Simulation summary

C15 Ni2Ca by DFT (r2SCAN) (remark: without LO-TO splitting) -> highest zone-center phonon frequency 236 cm⁻¹
Hg2MgLi3 (space group P-3m1) by DFT (r2SCAN) -> colour CIELAB (L*) 91, colour CIELAB (a*) 1, colour CIELAB (b*) 0.00, colour CIELAB (C*) 1